Simulation summary

Calculations on ZnNi₄O₅ (C2/m) with r2SCAN+U yield a root-mean-square displacement of zinc atoms along a at 298 K of 0.070 Å, an rms displacement of Zn along the b axis at 298 K of 0.069 Å, a r.m.s. amplitude of thermal vibration of Zn along the c-axis at T = 298 K of 0.069 Å, a root-mean-square displacement of nickel atoms along a at 298 K of 0.061 Å, an rms displacement of Ni along the b axis at 298 K of 0.060 Å and a r.m.s. amplitude of thermal vibration of Ni along the c-axis at T = 298 K of 0.061 Å. With r²SCAN, we obtain for Nb₅Cu₄Si₄ (I4/m) a ħω_max of 53 meV. With HSE06+D3, we obtain for Xe (P6₃/mmc) a volume per atom of 72.1 Å³/atom. Calculations on amorphous Ta80Ti20 oxide with r2SCAN with HSE06's shift (remark: a learned potential made the glass) yield a theoretical E_Tauc of 4.496 eV and an index of refraction at 633 nm of 2.121. With r²SCAN, we obtain for CaGeSiO₅ (C2/c) (T = 300 K) an ω at 50% κph accumulation (100 nm grains) of 109 cm^-1 and an ω at 90% κph accumulation (100 nm grains) of 320 cm^-1. With r²SCAN, we obtain for YCo₂Ge (Pnma) a theoretical VBM–CBM gap of 0.00 eV. Calculations on Ba2MnB6O12 (R-3) with r2SCAN+U (remark: the magnetic order is undecided) yield a largest atom-resolved magnetic moment of 4.33 μB, a magnetization of 0.24 T and an energy advantage of parallel spin alignment over the best alternative arrangement of 0.0 meV per magnetic atom. With r²SCAN, we obtain for the (101) surface plane of MnFe₂Co₃ (P4/mmm) a surface formation energy of 2.78 J/m².